Computed values

- C2H9N4O4P (Cc): r2SCAN+D3(BJ) unit cell volume 706.3 Å³, number of formula units Z 4, volume per atom 8.828 Å³